Computed values

DFT (PBE) predicts that ZnLiPS4 in #82 has a total magnetic moment of 0.00 μB/formula unit. HSE06 hybrid DFT predicts that NiPt2CoFe6 in #99 (remark: another spin order may be lower) has a total magnetic moment of 22.24 μB/formula unit. HSE06 hybrid DFT predicts that RhCoNaF6 in #149 has a total magnetic moment of 3.00 μB/formula unit. DFT (PBE) gives Mn4Ba3Si16 in #139 (remark: another spin order may be lower) a total magnetic moment of 6.23 μB/formula unit. vdW-DF2 predicts that C15 Rh2La in #227 has a total magnetic moment of 0.00 μB/formula unit. DFT (PBE) predicts that Cr2PSe3Br3 in #9 has a total magnetic moment of 6.00 μB/formula unit. r2SCAN+U predicts that MnCaO2 in #123 has a total magnetic moment of 0.00 μB/formula unit. r2SCAN meta-GGA gives A15 V3Ir in Pm-3n a total magnetic moment of 0.00 μB/formula unit. DFT (PBEsol) gives PdNi3 in #139 a total magnetic moment of 2.34 μB/formula unit. r2SCAN meta-GGA predicts that Rb3MnCu2F9 in P4/mmm (remark: another spin order may be lower) has a total magnetic moment of 3.0 μB/formula unit. r2SCAN meta-GGA gives NiLi4N2 in #71 a total magnetic moment of 0.00 μB/formula unit. SCAN predicts that PdPtFe2 in #123 has a total magnetic moment of 7.08 μB/formula unit. r2SCAN meta-GGA predicts that Ta4Ag in C2/m has a total magnetic moment of 0.00 μB/formula unit. DFT (PBEsol) predicts that Gd3La3Ga2O10 in Fmm2 (remark: another spin order may be lower) has a total magnetic moment of 21.00 μB/formula unit. r2SCAN meta-GGA predicts that A-site-ordered perovskite V4Cu3CaO12 has a total magnetic moment of 1.0 μB/formula unit. r2SCAN meta-GGA gives Zr5CuAs3 in P63/mcm a total magnetic moment of 0.00 μB/formula unit. r2SCAN+rVV10 predicts that SrAs2 in #11 has a total magnetic moment of 0.00 μB/formula unit. r2SCAN+rVV10 gives klockmannite CuSe a total magnetic moment of 0.00 μB/formula unit. r2SCAN meta-GGA gives Li2HgGeTe4 in I-42m a total magnetic moment of 0.00 μB/formula unit. r2SCAN meta-GGA predicts that LiCaCu2As2 in P-3m1 has a total magnetic moment of 0.00 μB/formula unit. r2SCAN meta-GGA predicts that La2AuGa in Amm2 has a total magnetic moment of 0.1 μB/formula unit. r2SCAN meta-GGA predicts that Co2NiRh5 in I4/mmm has a total magnetic moment of 8.46 μB/formula unit. r2SCAN+U gives Sr2CuO6H6 in #14 (remark: the magnetic order is undecided) a total magnetic moment of 0.00 μB/formula unit. OFR2 predicts that FeCoGa2 in P4/mmm has a total magnetic moment of 0.23 μB/formula unit.